{"formula": "bilayer AlS", "xc": "r²SCAN+rVV10", "normal stiffness [GPa/nm]": 45.3, "shear stiffness [GPa/nm]": 11.2, "gap between the layers' outermost nuclei [Å]": 3.28}
{"formula": "bilayer V2O5", "xc": "r²SCAN+rVV10", "remark": "this method failed a lab check: normal stiffness", "normal stiffness [GPa/nm]": 131}
{"formula": "bilayer ThNBr", "xc": "r²SCAN+rVV10", "remark": "this method failed a lab check: normal stiffness", "normal stiffness [GPa/nm]": 41.2}